First-principles data

With the study of adsorption in HSE06+D4 (starting from r2SCAN's structures), we obtain for the (11-20) face of Gd3NiAlO7 (P6_3, hexagonal) a C* adsorption energy ΔE_ads (hybrid DFT, HSE06+D4) of 5.11 eV, an E_ads of H2O (HSE06+D4) of -1.50 eV and a HSE06+D4 adsorption energy difference ΔE_C* − ΔE_H2O* of 6.61 eV.